First-principles data

C₁₄H₁₈ClNO₃ (P1̄, triclinic) | r2SCAN+rVV10 | average QTAIM charge of C 0.27 e | average QTAIM charge of H 0.07 e | average QTAIM charge of O -1.20 e | average QTAIM charge of N -1.27 e | average QTAIM charge of Cl -0.28 e